Calculated properties

CuAuAl$_{2}$Te$_{4}$ in I$\bar{4}$ / r²SCAN+SOC / thermopower S (undoped, a direction, 600 K): -643 μV/K / thermopower S (undoped, a direction, 900 K): -434 μV/K / intrinsic Seebeck coefficient along the c axis at 600 K: -573 μV/K / intrinsic Seebeck coefficient along the c axis at 900 K: -369 μV/K